* lithium nickel phosphate [Pnma]: r2SCAN+D4 unit cell volume 269.9 Å³, number of formula units Z 4, volume per atom 9.640 Å³
* AgRh₂Ca₂ [C2/m]: HSE06 volume of the unit cell 211.9 Å³, number of formula units Z 2